| compound | space group | functional | result |
|---|---|---|---|
| ScIr2Al2 | P4/mbm | DFT (r2SCAN) | principal component of the electric field gradient at the scandium site 3.01 ×10²¹ V/m²; electric field gradient asymmetry η at the scandium nucleus 0.00; unsigned quadrupole coupling constant (QCC) of Sc 16.0 MHz; highest zero-field quadrupole resonance frequency of the Sc nuclei 3.43 MHz; principal component of the electric field gradient at the aluminum site -1.28 ×10²¹ V/m²; electric field gradient asymmetry η at the aluminum nucleus 0.33 |
| platinum thallium hydride (PtTlH₄) | C2/c | DFT (r2SCAN) | principal component of the electric field gradient at the thallium site -11.9 ×10²¹ V/m²; electric field gradient asymmetry η at the thallium nucleus 0.75 |
| V-Mo-Co-Pt compound VMoCoPt | Pmmm | DFT (r2SCAN) | principal component of the electric field gradient at the vanadium site 2.45 ×10²¹ V/m²; electric field gradient asymmetry η at the vanadium nucleus 0.54; unsigned quadrupole coupling constant (QCC) of V 3.09 MHz; highest zero-field quadrupole resonance frequency of the V nuclei 0.641 MHz; principal component of the electric field gradient at the molybdenum site -1.55 ×10²¹ V/m² |
| HfNiBC | P4/nmm | DFT (r2SCAN) | principal component of the electric field gradient at the carbon site -1.85 ×10²¹ V/m²; electric field gradient asymmetry η at the carbon nucleus 0.00 |
| Eu-Rh-In compound EuRhIn | Pnma | DFT (r2SCAN) | principal component of the electric field gradient at the indium site -6.51 ×10²¹ V/m²; electric field gradient asymmetry η at the indium nucleus 0.18; unsigned quadrupole coupling constant (QCC) of In 122 MHz; highest zero-field quadrupole resonance frequency of the In nuclei 20.2 MHz |
| Fe₃Cm(BO₃)₄ | R32 | r2SCAN+U | principal component of the electric field gradient at the iron site -1.50 ×10²¹ V/m²; electric field gradient asymmetry η at the iron nucleus 0.14 |
| NbV2Si6 | C222 | DFT (r2SCAN) | principal component of the electric field gradient at the niobium site -3.57 ×10²¹ V/m²; electric field gradient asymmetry η at the niobium nucleus 0.21; unsigned quadrupole coupling constant (QCC) of Nb 27.7 MHz; highest zero-field quadrupole resonance frequency of the Nb nuclei 4.59 MHz; principal component of the electric field gradient at the vanadium site -2.17 ×10²¹ V/m²; electric field gradient asymmetry η at the vanadium nucleus 0.88 |
| Sm3NiGaS7 | P63 | DFT (r2SCAN) | principal component of the electric field gradient at the nickel site 1.07 ×10²¹ V/m²; electric field gradient asymmetry η at the nickel nucleus 0.00; unsigned quadrupole coupling constant (QCC) of Ni 4.21 MHz; highest zero-field quadrupole resonance frequency of the Ni nuclei 2.10 MHz; principal component of the electric field gradient at the gallium site -0.21 ×10²¹ V/m²; electric field gradient asymmetry η at the gallium nucleus 0.00 |
| Zr-Ti-Co compound Zr₅TiCo₆ | C2/m | DFT (r2SCAN) | principal component of the electric field gradient at the titanium site 1.11 ×10²¹ V/m²; electric field gradient asymmetry η at the titanium nucleus 0.90; unsigned quadrupole coupling constant (QCC) of Ti 6.65 MHz; highest zero-field quadrupole resonance frequency of the Ti nuclei 1.30 MHz |
| Ba3GeO | I4/mcm | r2SCAN+rVV10 | principal component of the electric field gradient at the germanium site -2.54 ×10²¹ V/m²; electric field gradient asymmetry η at the germanium nucleus 0.00; unsigned quadrupole coupling constant (QCC) of Ge 12.1 MHz; highest zero-field quadrupole resonance frequency of the Ge nuclei 2.01 MHz; principal component of the electric field gradient at the oxygen site -0.67 ×10²¹ V/m²; electric field gradient asymmetry η at the oxygen nucleus 0.00 |
| ordered ScPt₂Ga₀.₅Al₀.₅ | Amm2 | DFT (r2SCAN) | principal component of the electric field gradient at the gallium site 4.67 ×10²¹ V/m²; electric field gradient asymmetry η at the gallium nucleus 0.47; unsigned quadrupole coupling constant (QCC) of Ga 19.3 MHz; highest zero-field quadrupole resonance frequency of the Ga nuclei 10.0 MHz; principal component of the electric field gradient at the aluminum site 1.13 ×10²¹ V/m²; electric field gradient asymmetry η at the aluminum nucleus 0.69 |
| Hg2TeO4 | C2/c | r2SCAN+rVV10 | principal component of the electric field gradient at the tellurium site 7.80 ×10²¹ V/m²; electric field gradient asymmetry η at the tellurium nucleus 0.81 |
| scandium selenide (ScSe₃) | Cmcm | r2SCAN+rVV10 | principal component of the electric field gradient at the scandium site 0.17 ×10²¹ V/m²; electric field gradient asymmetry η at the scandium nucleus 0.11; unsigned quadrupole coupling constant (QCC) of Sc 0.922 MHz; highest zero-field quadrupole resonance frequency of the Sc nuclei 0.197 MHz |